DFT (r2SCAN) gives PbCd4O5 (I4/m) an energy above the convex hull of 76 meV atom⁻¹, an E_coh of 3.31 eV atom⁻¹, a calculated density of 8.78 g/cc and an E_form (SOC) of -1.146 eV atom⁻¹.